Simulation summary

compound & space group & case & method & remark & result \\
\hline
Au$_{2}$Sb & #194 & (0001)-oriented surface, 17.1-Å-thick slab & TM & - & near-Fermi-level density of states (DOS, window half-width ≈ 0.2 eV) 0.404 states/eV per atom \\
BaAu$_{2}$Bi$_{2}$ & #139 & - & r2SCAN+rVV10 & - & average atomic basin volume of barium from Bader analysis 27.9 Å³; average atomic basin volume of gold from Bader analysis 27.9 Å³; average atomic basin volume of bismuth from Bader analysis 29.4 Å³ \\
V$_{5}$Cr$_{3}$ & #123 & - & r2SCAN & - & rigidity modulus 54 GPa \\
MgZn$_{2}$N$_{2}$ & #164 & (10$\bar{1}$1)-oriented surface, 7.7-Å-thick slab & HSE06 & - & average nearest-neighbour interatomic distance 2.070 Å; vertical distance between the film's topmost and bottommost nuclei 6.447 Å; minimum atomic pair distance r$_{min}$ 1.994 Å \\
Sc$_{2}$SbTe & #160 & - & r2SCAN+rVV10 & - & interband ε$_{2}$ at 3 eV 9.8; interband ε$_{2}$ at 5 eV 8.5 \\
MnPO4 & C2/c & at 300 K & r2SCAN+U & - & median group speed of heat-carrying modes in the direction of poorest heat conduction 2.0 km s⁻¹; median lifetime of phonons carrying heat along the worst-conducting direction 6.1 ps \\
VCr$_{2}$C & #63 & - & r2SCAN & - & L* value 81; CIE a* 0.00; b* 1; chroma in the CIE L*a*b* colour space 1 \\
Sr$_{2}$CaAsN & #123 & - & r2SCAN+rVV10 & without LO-TO splitting & highest optical phonon frequency at Γ 313 cm-1 \\